Computed values

With DFT (LDA), we obtain for W (biaxially strained by -1% in the (111) plane) a resistivity times mean free path, ρλ (in the basal plane) of 7.150 10⁻¹⁶ Ω m², a resistivity times mean free path, ρλ (along c) of 7.202 10⁻¹⁶ Ω m², an energy relative to the unstrained cell of 5.259 meV/atom and a mean in-plane stress, positive in tension of -5.474 GPa.

Calculations on VPd2 (Immm) with DFT-PBE yield a shear modulus of 78 GPa and a Young's modulus of 207 GPa.

Calculations on Cs5CoO4 (I-4) with DFT-PBE yield a net moment of 0.4 μB/atom.

With r2SCAN+rVV10, we obtain for RhO$_{2}$H (Pmn2$_{1}$) a calculated least direct gap of 1.64 eV.